DFT results

Task: estimate the PBE result for rhombohedral CuB6S3 (R-3).
Answer: net moment m per formula unit 0.00 μ_B

Task: estimate the r2SCAN+rVV10 result for Na2SiN2 (Ibam).
Answer: net moment m per formula unit 0.00 μ_B

Task: estimate the r2SCAN+U result for orthorhombic K2Np2O7 (Imma).
Answer: net moment m per formula unit 0.00 μ_B

Q: What does r2SCAN give for Nb15AlC16 (Im-3m)?
A: The net moment m per formula unit is 0.00 μ_B.

Q: What does optB88-vdW give for Na2CuO2 (Immm) (remark: other calculations of this phase find no net moment)?
A: The net moment m per formula unit is 0.95 μ_B.

Q: What does r2SCAN+rVV10 give for rhombohedral TlTmS2 (R-3m) (remark: 4f moments left out)?
A: The net moment m per formula unit is 0.00 μ_B.

Task: estimate the r2SCAN result for hexagonal Mg2Rh3Ge (P63/mmc).
Answer: net moment m per formula unit 0.00 μ_B

Q: What does LDA give for rhombohedral CoCu2Al (R-3m) (remark: another spin order may be lower)?
A: The net moment m per formula unit is 1.47 μ_B.

Task: estimate the r2SCAN result for trigonal SrMn2P2 (P-3m1).
Answer: net moment m per formula unit 0.00 μ_B

Task: estimate the HSEsol result for tetragonal BaAg2SiSe4 (I-42m).
Answer: net moment m per formula unit 0.00 μ_B

Q: What does r2SCAN give for cubic Pd4Al3Ge (Im-3m)?
A: The net moment m per formula unit is 0.00 μ_B.

Q: What does N12 give for monoclinic Co3PtNi2 (C2/m)?
A: The net moment m per formula unit is 6.46 μ_B.

Q: What does rVV10 give for monoclinic MoF5 (C2/c)?
A: The net moment m per formula unit is 1.00 μ_B.

Q: What does HSE06 give for monoclinic Sr2Cu2ZrSe5 (C2/m)?
A: The net moment m per formula unit is 0.00 μ_B.

Q: What does WC give for GeRu2O6 (P-31m) (remark: another spin order may be lower)?
A: The net moment m per formula unit is 1.47 μ_B.

Task: estimate the AM05 result for tetragonal KO2 (I4/mmm).
Answer: net moment m per formula unit 1.00 μ_B

Q: What does r2SCAN give for rhombohedral TlVMo3S8 (R-3m)?
A: The net moment m per formula unit is 0.00 μ_B.

Task: estimate the r2SCAN+U result for monoclinic NiFe2(PO4)2 (P21).
Answer: net moment m per formula unit 0.00 μ_B

Task: estimate the r2SCAN result for hexagonal MoReOs6 (P-6m2).
Answer: net moment m per formula unit 0.00 μ_B

Q: What does r2SCAN give for tetragonal Ba6Sb2O (I4/mcm)?
A: The net moment m per formula unit is 1.99 μ_B.

Q: What does SCAN give for LiMnPO4 (I-4) (remark: other calculations of this phase find no net moment)?
A: The net moment m per formula unit is 5.00 μ_B.

Q: What does PBEsol give for tetragonal HoPtBi (P42/mmc) (remark: another spin order may be lower)?
A: The net moment m per formula unit is 3.59 μ_B.

Task: estimate the PBE result for tetragonal Na2SO4 (I-4).
Answer: net moment m per formula unit 0.00 μ_B

Q: What does HSE06 give for monoclinic Sc2GeTe4 (C2/m)?
A: The net moment m per formula unit is 0.00 μ_B.

Task: estimate the r2SCAN result for orthorhombic NiZnGa (Cmcm).
Answer: net moment m per formula unit 0.00 μ_B

Q: What does r2SCAN give for SrCaCdF6 (P-6)?
A: The net moment m per formula unit is 0.00 μ_B.

Task: estimate the r2SCAN result for tetragonal Ti2FeNi (P4/mmm).
Answer: net moment m per formula unit 0.35 μ_B

Q: What does PBEsol give for tetragonal ZnMnSe2 (P-4m2)?
A: The net moment m per formula unit is 0.00 μ_B.

Q: What does r2SCAN+U give for monoclinic Cu2CoSiO5 (C2/c)?
A: The net moment m per formula unit is 0.00 μ_B.

Q: What does r2SCAN+U give for monoclinic YNiCoO4 (P21/m)?
A: The net moment m per formula unit is 0.00 μ_B.

Q: What does r2SCAN+rVV10 give for Ru3Pb2Se2 (R-3m) (remark: another spin order may be lower)?
A: The net moment m per formula unit is 1.94 μ_B.

Task: estimate the SOGGA result for monoclinic Ba2V2Ni2AsP3 (C2) (remark: another spin order may be lower).
Answer: net moment m per formula unit 1.95 μ_B